First-principles data

SrHfGe2O6 (space group F-43m) | r2SCAN+rVV10 | ΔH_f -2.48 eV/atom
VCu3Zn2 (space group P4/mmm) | r2SCAN | ΔH_f -0.04 eV/atom
RbAu (space group P63/mmc) | HSE06 | ΔH_f -0.15 eV/atom
Pr4As3 (space group I-43d) | r2SCAN+rVV10 | ΔH_f -1.49 eV/atom
Mn4Rh4Bi3Sb (space group P-43m) | r2SCAN+rVV10 | ΔH_f -0.27 eV/atom
Mn6O11F (space group Amm2) | r2SCAN+U | ΔH_f -1.90 eV/atom
Ba3PbMgUO9 (space group P4/nmm) | r2SCAN | ΔH_f -2.83 eV/atom
Hf2Zr2O (space group P4/mmm) | r2SCAN | ΔH_f -1.17 eV/atom
orthorhombic CaSnO3 | r2SCAN | ΔH_f -2.50 eV/atom
UReB4 (space group Cmmm) | LDA+SOC (remark: doubtful: it includes the strain energy of another functional's geometry) | ΔH_f -0.55 eV/atom
CdHgSTe (space group R3m) | HSE06 | ΔH_f -0.44 eV/atom
CuHg(SeO3)2 (space group P21/c) | PBE+D3 | ΔH_f -0.66 eV/atom
V4W5Mo4 (space group C2/m) | r2SCAN | ΔH_f -0.08 eV/atom
CrMo2SiN2 (space group P4mm) | LDA (remark: doubtful: it includes the strain energy of another functional's geometry) | ΔH_f -0.63 eV/atom
C26H34Ag2N10O6 (space group P-1) | r2SCAN+rVV10 | ΔH_f -0.25 eV/atom
GdDyCu2O4 (space group P-3m1) | r2SCAN | ΔH_f -2.55 eV/atom